{"compound": "GaMoF6", "space_group": "R-3, rhombohedral", "method": "r2SCAN+U", "rms displacement along one axis at 298 K (Ga) [Å]": 0.075, "rms displacement along one axis at 298 K (Mo) [Å]": 0.072, "rms displacement along one axis at 298 K (F) [Å]": 0.105}